Simulation summary

At the r²SCAN level, Cs2Al2Sb2O7 [P-3m1] shows an average QTAIM charge of Cs of 0.87 e, an average QTAIM charge of Al of 2.57 e, an average QTAIM charge of Sb of 1.85 e and an average QTAIM charge of O of -1.51 e.